Computed values

hybrid DFT (HSE06) predicts that CrLaSeO₆ [P-31c, No. 163] has a theoretical E_gap of 3.87 eV.
r²SCAN+rVV10 predicts that YCeLiS₄ [Imma, No. 74] has a mean Bader atomic volume of lithium of 4.2 Å^3, a mean Bader atomic volume of cerium of 18.3 Å^3, a mean Bader atomic volume of yttrium of 14.3 Å^3 and a mean Bader atomic volume of sulfur of 34.8 Å^3.
the study of a defect (r²SCAN, against HSE06's band edges) gives a lithium dopant on a zinc site in GaZnAsS [R3m, No. 160] a dopant E_form (mid-gap Fermi level) of -0.19 eV.
r²SCAN+rVV10 gives PuP₂O₆F₂ [C2/m, No. 12] an intralayer hole effective mass of 1.5 mₑ, a mdh* of 2.8 mₑ, an effective density of states in the valence band at 300 K of 1.2e+20 per cm³, a VB1–VB2 splitting in the spin channel of the VBM of 0.19 eV and an E_VBM − E_VBM(opposite spin) of 0.90 eV.